GGA-PBEsol run on CdZn3O4 (Pm) finished: cell volume V = 102.0 Å³, number of formula units Z = 1
SOGGA run on Ag2HgSnSe2Te2 (Fmm2) finished: cell volume V = 948.9 Å³, number of atoms in the cell = 32